Calculated properties

At the RPBE with the computational hydrogen electrode level, the −2% strained Pt3Rh/Pt(111) surface shows an overpotential of oxygen reduction of 0.776 V and an overpotential of hydrogen evolution of 0.22 V.
At the RPBE with the computational hydrogen electrode level, the Pd/Ir(111) surface strained by −2% shows an overpotential of oxygen reduction of 0.611 V.